Computed values

rock salt CaSe [Fm-3m], electron transport | HSE06 with spin–orbit coupling | maximum power factor per unit relaxation time (PF/τ) at 300 K 10 ×10¹⁰ W/(m K² s) | maximum power factor per unit relaxation time (PF/τ) at 600 K 28 ×10¹⁰ W/(m K² s) | maximum power factor per unit relaxation time (PF/τ) at 900 K 51 ×10¹⁰ W/(m K² s)
Ca3SiO [Pnma], holes | HSE06 with spin–orbit coupling | maximum power factor per unit relaxation time (PF/τ) at 600 K 26 ×10¹⁰ W/(m K² s) | maximum power factor per unit relaxation time (PF/τ) at 900 K 45 ×10¹⁰ W/(m K² s)
Cu1 Ga1 S1 Se1 [I2<sub>1</sub>2<sub>1</sub>2<sub>1</sub>], electron transport | r²SCAN with spin–orbit coupling | peak thermoelectric power factor per relaxation time at 900 K for a thermopower magnitude of 100 μV/K or more 6.8 ×10¹⁰ W/(m K² s)
double perovskite Ba<sub>2</sub>LuSbO<sub>6</sub>, electron transport | r²SCAN with spin–orbit coupling | maximum power factor per unit relaxation time (PF/τ) at 300 K 2.5 ×10¹⁰ W/(m K² s) | maximum power factor per unit relaxation time (PF/τ) at 600 K 9.7 ×10¹⁰ W/(m K² s) | maximum power factor per unit relaxation time (PF/τ) at 900 K 23 ×10¹⁰ W/(m K² s)
Sr2Hf3O8 [C2/m], holes | r²SCAN with spin–orbit coupling | maximum power factor per unit relaxation time (PF/τ) at 300 K 11 ×10¹⁰ W/(m K² s) | maximum power factor per unit relaxation time (PF/τ) at 600 K 16 ×10¹⁰ W/(m K² s) | maximum power factor per unit relaxation time (PF/τ) at 900 K 18 ×10¹⁰ W/(m K² s)
MgGa2SnAs4 [I-42m], electrons | HSE06 with spin–orbit coupling | peak thermoelectric power factor per relaxation time at 300 K for a thermopower magnitude of 100 μV/K or more 1.1 ×10¹⁰ W/(m K² s) | peak thermoelectric power factor per relaxation time at 600 K for a thermopower magnitude of 100 μV/K or more 8.4 ×10¹⁰ W/(m K² s)
CuAu-ordered CuAlSe<sub>2</sub>, electron transport | HSE06 with spin–orbit coupling | peak thermoelectric power factor per relaxation time at 300 K for a thermopower magnitude of 100 μV/K or more 1.9 ×10¹⁰ W/(m K² s) | peak thermoelectric power factor per relaxation time at 600 K for a thermopower magnitude of 100 μV/K or more 5.3 ×10¹⁰ W/(m K² s)
B2 Cs1 O6 Ta1 [Pmn2<sub>1</sub>], electron transport | HSE06 with spin–orbit coupling | maximum power factor per unit relaxation time (PF/τ) at 300 K 7.1 ×10¹⁰ W/(m K² s) | maximum power factor per unit relaxation time (PF/τ) at 600 K 19 ×10¹⁰ W/(m K² s) | maximum power factor per unit relaxation time (PF/τ) at 900 K 32 ×10¹⁰ W/(m K² s)
O6 Pt1 Sr2 Ti1 [I4/m], hole-type charge carriers | HSE06 with spin–orbit coupling | maximum power factor per unit relaxation time (PF/τ) at 300 K 20 ×10¹⁰ W/(m K² s) | maximum power factor per unit relaxation time (PF/τ) at 600 K 37 ×10¹⁰ W/(m K² s) | maximum power factor per unit relaxation time (PF/τ) at 900 K 45 ×10¹⁰ W/(m K² s)
K1 S2 Sc1 [R-3m], electron transport | HSE06 with spin–orbit coupling | maximum power factor per unit relaxation time (PF/τ) at 300 K 14 ×10¹⁰ W/(m K² s) | maximum power factor per unit relaxation time (PF/τ) at 600 K 39 ×10¹⁰ W/(m K² s) | maximum power factor per unit relaxation time (PF/τ) at 900 K 69 ×10¹⁰ W/(m K² s)
BiTa2O6F [Imma], holes | r²SCAN with spin–orbit coupling | maximum power factor per unit relaxation time (PF/τ) at 300 K 17 ×10¹⁰ W/(m K² s) | maximum power factor per unit relaxation time (PF/τ) at 600 K 24 ×10¹⁰ W/(m K² s) | maximum power factor per unit relaxation time (PF/τ) at 900 K 27 ×10¹⁰ W/(m K² s)
Al2 Cs2 O10 Si3 [Fdd2], hole-type charge carriers | r²SCAN with spin–orbit coupling | maximum power factor per unit relaxation time (PF/τ) at 300 K 7.0 ×10¹⁰ W/(m K² s) | maximum power factor per unit relaxation time (PF/τ) at 600 K 7.4 ×10¹⁰ W/(m K² s) | maximum power factor per unit relaxation time (PF/τ) at 900 K 7.2 ×10¹⁰ W/(m K² s)
Sr3SbN [P63/mmc], electrons | r²SCAN with spin–orbit coupling | maximum power factor per unit relaxation time (PF/τ) at 300 K 9.9 ×10¹⁰ W/(m K² s) | maximum power factor per unit relaxation time (PF/τ) at 600 K 26 ×10¹⁰ W/(m K² s) | maximum power factor per unit relaxation time (PF/τ) at 900 K 43 ×10¹⁰ W/(m K² s)
Ba2 Hf1 O4 [I4/mmm], electron transport | HSE06 with spin–orbit coupling | maximum power factor per unit relaxation time (PF/τ) at 300 K 7.0 ×10¹⁰ W/(m K² s) | maximum power factor per unit relaxation time (PF/τ) at 600 K 26 ×10¹⁰ W/(m K² s) | maximum power factor per unit relaxation time (PF/τ) at 900 K 48 ×10¹⁰ W/(m K² s)
Th3P4-type Th<sub>3</sub>Sb<sub>4</sub>, electron transport | r²SCAN with spin–orbit coupling (remark: The undoped crystal's own electrons and holes change the coefficient by 10 μV/K or more up to 10¹⁹ per cm³ at 300 K, up to 10²⁰ at 600 K and up to 10²⁰ at 900 K, and the second set's often at heavier doping and lower temperature too. Those values, of which some even have their sign reversed, hang on the gap, and on giving electrons and holes the same relaxation time. r2SCAN usually makes a gap too narrow. HSE06 gives these bands a gap of 0.07 eV) | maximum power factor per unit relaxation time (PF/τ) at 300 K 4.3 ×10¹⁰ W/(m K² s) | maximum power factor per unit relaxation time (PF/τ) at 600 K 14 ×10¹⁰ W/(m K² s) | maximum power factor per unit relaxation time (PF/τ) at 900 K 29 ×10¹⁰ W/(m K² s)
Ge1 Mg1 P2 [I-42d], hole-type charge carriers | r²SCAN with spin–orbit coupling | maximum power factor per unit relaxation time (PF/τ) at 300 K 14 ×10¹⁰ W/(m K² s) | maximum power factor per unit relaxation time (PF/τ) at 600 K 41 ×10¹⁰ W/(m K² s) | maximum power factor per unit relaxation time (PF/τ) at 900 K 63 ×10¹⁰ W/(m K² s)
alpha-HfW<sub>2</sub>O<sub>8</sub>, hole-type charge carriers | r²SCAN with spin–orbit coupling (remark: The holes are so heavy that they may hop rather than move in bands, which the calculation assumes) | maximum power factor per unit relaxation time (PF/τ) at 300 K 9.4 ×10¹⁰ W/(m K² s) | maximum power factor per unit relaxation time (PF/τ) at 600 K 8.9 ×10¹⁰ W/(m K² s) | maximum power factor per unit relaxation time (PF/τ) at 900 K 7.6 ×10¹⁰ W/(m K² s)
Hg1 Te2 Zn1 [I-42d], electron transport | r²SCAN with spin–orbit coupling (remark: The undoped crystal's own electrons and holes change the coefficient by 10 μV/K or more up to 10¹⁸ per cm³ at 900 K, and the second set's often at heavier doping and lower temperature too. Those values hang on the gap, and on giving electrons and holes the same relaxation time. r2SCAN usually makes a gap too narrow. HSE06 gives these bands a gap of 0.79 eV) | maximum power factor per unit relaxation time (PF/τ) at 300 K 0.74 ×10¹⁰ W/(m K² s) | maximum power factor per unit relaxation time (PF/τ) at 600 K 2.1 ×10¹⁰ W/(m K² s) | maximum power factor per unit relaxation time (PF/τ) at 900 K 5.1 ×10¹⁰ W/(m K² s)
Bi2 Ca1 Se4 [R-3m], hole-type charge carriers | HSE06 with spin–orbit coupling | maximum power factor per unit relaxation time (PF/τ) at 300 K 2.6 ×10¹⁰ W/(m K² s)
Ba2Mg(BO3)2 [R-3m], electrons | r²SCAN with spin–orbit coupling | maximum power factor per unit relaxation time (PF/τ) at 300 K 14 ×10¹⁰ W/(m K² s) | maximum power factor per unit relaxation time (PF/τ) at 600 K 32 ×10¹⁰ W/(m K² s) | maximum power factor per unit relaxation time (PF/τ) at 900 K 64 ×10¹⁰ W/(m K² s)
As4 Be2 Ge1 Si1 [I-4], hole-type charge carriers | HSE06 with spin–orbit coupling | peak thermoelectric power factor per relaxation time at 300 K for a thermopower magnitude of 100 μV/K or more 6.9 ×10¹⁰ W/(m K² s) | peak thermoelectric power factor per relaxation time at 600 K for a thermopower magnitude of 100 μV/K or more 28 ×10¹⁰ W/(m K² s) | peak thermoelectric power factor per relaxation time at 900 K for a thermopower magnitude of 100 μV/K or more 58 ×10¹⁰ W/(m K² s)
B1 H1 O4 Zn2 [P2<sub>1</sub>], electron transport | r²SCAN with spin–orbit coupling | maximum power factor per unit relaxation time (PF/τ) at 300 K 2.8 ×10¹⁰ W/(m K² s) | maximum power factor per unit relaxation time (PF/τ) at 600 K 8.0 ×10¹⁰ W/(m K² s) | maximum power factor per unit relaxation time (PF/τ) at 900 K 14 ×10¹⁰ W/(m K² s)
Ag1 Ba1 F6 Rh1 [P312], electron transport | r²SCAN with spin–orbit coupling (remark: The electrons are so heavy that they may hop rather than move in bands, which the calculation assumes) | maximum power factor per unit relaxation time (PF/τ) at 300 K 12 ×10¹⁰ W/(m K² s) | maximum power factor per unit relaxation time (PF/τ) at 600 K 11 ×10¹⁰ W/(m K² s) | maximum power factor per unit relaxation time (PF/τ) at 900 K 8.5 ×10¹⁰ W/(m K² s)
Ca1 N6 [Fddd], electron transport | HSE06 with spin–orbit coupling | peak thermoelectric power factor per relaxation time at 300 K for a thermopower magnitude of 100 μV/K or more 4.5 ×10¹⁰ W/(m K² s) | peak thermoelectric power factor per relaxation time at 600 K for a thermopower magnitude of 100 μV/K or more 16 ×10¹⁰ W/(m K² s)